First-principles data

Compound  Space group  Case  Functional  Remark  Result
tetragonal RbNaS  No. 129  hydrogen in an interstitial position (H(i)), Δμ at the growth limit of lowest defect ΔHf  r²SCAN+rVV10 with HSE06 band edges  -  charge-state +1 formation energy (EF at the VB maximum) -0.20 eV; charge-state 0 formation energy (EF at the VB maximum) 1.80 eV; charge-state -1 formation energy (EF at the VB maximum) 4.50 eV
KBOF2  P21/c  O vacancy, site 4e at 0.14 0.24 0.63  r²SCAN with HSE06 band edges  further charges may be stable  trap level Et − Ev (0/+2) 3.25 eV; trap depth Ec − Et (0/+2) 4.86 eV